Computed values

Q: What does HSE give for Ag2MgSnTe4 in I-4, No. 82?
A: The calculated bandgap energy is 1.09 eV.

Task: estimate the HSE result for NaAgTa2N4 in P1, No. 1 (at p = 2 GPa).
Answer: calculated bandgap energy 2.58 eV

Task: estimate the r2SCAN+rVV10 result for Rb4Hg3Cl10 in I4/mmm, No. 139.
Answer: calculated bandgap energy 0.42 eV

Task: estimate the HSE result for CsAg4Cl7 in Immm, No. 71.
Answer: calculated bandgap energy 0.00 eV

Task: estimate the DD-RSH-CAM with spin-orbit coupling result for zinc-blende cadmium(II) selenide.
Answer: calculated bandgap energy 1.88 eV
Experiment gives CdSe (F-43m) a band gap of 1.7 eV (zincblende, 300 K).

Task: estimate the HSE result for AgCuFe2Se4 in I-4, No. 82.
Answer: calculated bandgap energy 1.42 eV

Task: estimate the HSE result for RbNdCr2O8 in P-3m1, No. 164 (remark: 4f levels left out).
Answer: calculated bandgap energy 4.08 eV

Q: What does HSE give for KH2Te in Cmcm, No. 63?
A: The calculated bandgap energy is 0.00 eV.